* CoGeHfMn (space group F-43m): HSE06 unit cell volume 211.9 Å³, number of formula units Z 4
* Cu2HgPbTe4 (space group I-42m): PBEsol unit-cell volume 484.3 Å³, number of formula units Z 2